{"formula": "neutral OV center in 3C-SiC with two Ge cap atoms under (+1.5, +1.5, −1.5)% strain", "xc": "ΔSCF r2SCAN", "zero-phonon line [eV]": 0.9791}
{"formula": "NV defect (q = −1) in 3C-SiC with one C atom in a back position and strain components of −2%, −2% and +0.5%", "xc": "VASP (PBE, k-mesh)", "zero-phonon line [eV]": 1.045, "radiative lifetime [ns]": 81.8, "Stark dipole along z [D]": 0.540}